r2SCAN meta-GGA predicts that InSn4 in Cmmm has an energy above the hull (EAH) of 108 meV/atom, a cohesion energy of 2.98 eV atom⁻¹, a density of states at the Fermi energy of 0.48 per eV per atom, a band value of the electronic specific heat coefficient of 5.60 mJ/(mol K²), a ρ of 7.15 g/cc and an E_form (SOC) of 0.109 eV atom⁻¹.